Calculated properties

When CdZnSeTe [P3m1, trigonal] is calculated with Stillinger-Weber (force field), the unit-cell volume (4 atoms) is 112.3 Å³ and the volume per atom is 28.07 Å³.

We ran PBE on LaB6 [Pm-3m, cubic] and found that its unit-cell volume (7 atoms) is 71.65 Å³.

We ran r2SCAN on Ba4CuInBi4 [Pm, monoclinic] and found that its unit-cell volume (Z = 3) is 1160 Å³ and its volume per atom is 38.65 Å³.

When ZrMoSe2Te2 [Pm, monoclinic] is calculated with rev-vdW-DF2, the unit-cell volume (6 atoms) is 147.6 Å³ and the volume per atom is 24.60 Å³.